First-principles data

Sr4Fe3MoO12 (Im-3m)
functional: r2SCAN+U
density: 5.54 g/cc

amorphous ZnO-MgO-SnO2 (molar ratio 64:30:6)
functional: r2SCAN+rVV10
remark: a learned potential made the glass
density: 4.926 g/cc
Young's modulus of elasticity: 103.997 GPa
mean number of nearest neighbours around a cation: 4.306
average nearest-neighbor bond length: 1.995 Å
ΔEf: -1.934 eV/atom

BaCdMgTe3 (Cmcm, No. 63)
functional: r2SCAN
density: 5.504 g/cc
nearest-neighbor distance averaged over all atoms: 2.948 Å
lattice parameter along the a axis: 4.565 Å
lattice parameter b: 15.28 Å
c: 11.36 Å
average distance from the Cd site to its 6 nearest neighbors: 3.112 Å

HfTi (Cmcm)
functional: r2SCAN
density: 9.47 g/cc
signed distance to the hull of all other phases (positive above): 33 meV atom⁻¹
atomization energy per atom: 5.50 eV/atom
density of states at the Fermi level: 0.87 per eV per atom

RbCaAs (P4/nmm, No. 129)
functional: r2SCAN
density: 3.17 g/cc
signed distance to the hull of all other phases (positive above): -99 meV atom⁻¹
atomization energy per atom: 2.94 eV/atom

Al2Se2S (Imm2)
functional: r2SCAN+rVV10
density: 3.40 g/cc
signed distance to the hull of all other phases (positive above): 19 meV atom⁻¹
atomization energy per atom: 4.26 eV/atom

Ag2MgSiTe4 (Pnma)
functional: r2SCAN
density: 4.98 g/cc
signed distance to the hull of all other phases (positive above): 50 meV atom⁻¹
atomization energy per atom: 2.95 eV/atom

Na3C4S (P3m1, No. 156)
functional: r2SCAN+rVV10
density: 1.60 g/cc
signed distance to the hull of all other phases (positive above): 62 meV atom⁻¹
atomization energy per atom: 5.08 eV/atom
density of states at the Fermi level: 0.13 per eV per atom

CaMoO4 (calcium molybdate) (C2/m, No. 12)
functional: r2SCAN
density: 3.31 g/cc
measured: CaMoO4 (I41/a): density = 4.35 g/cm³

Y5Pb3 (P63/mcm, No. 193)
functional: r2SCAN
density: 7.52 g/cc
signed distance to the hull of all other phases (positive above): -73 meV atom⁻¹
atomization energy per atom: 4.38 eV/atom
density of states at the Fermi level: 0.50 per eV per atom

Co60P20Zr15Si5 glass
functional: r2SCAN
remark: a learned potential made the glass
density: 7.51 g/cc

Sr3Al5 (P63/mmc, No. 194)
functional: r2SCAN
density: 3.13 g/cc
signed distance to the hull of all other phases (positive above): 0 meV atom⁻¹
atomization energy per atom: 3.22 eV/atom
density of states at the Fermi level: 0.35 per eV per atom

Sr2Ge3 (P41212)
functional: r2SCAN
density: 4.57 g/cc
atomization energy per atom: 3.68 eV/atom
density of states at the Fermi level: 0.238 per eV per atom

Sc2Ir2B (Amm2, No. 38)
functional: r2SCAN
density: 11.12 g/cc
signed distance to the hull of all other phases (positive above): 142 meV atom⁻¹
atomization energy per atom: 6.58 eV/atom
density of states at the Fermi level: 0.44 per eV per atom

Al3Ga3P5As (P1, No. 1)
functional: HSE06
density: 3.449 g/cc
nearest-neighbor distance averaged over all atoms: 2.374 Å
lattice parameter along the a axis: 5.507 Å
lattice parameter b: 6.740 Å
c: 7.785 Å
mean nearest-neighbour (NN) distance of gallium for a coordination number of 4: 2.386 Å

amorphous Si77La23 oxide
functional: r2SCAN+rVV10
remark: a learned potential made the glass
density: 3.33 g/cc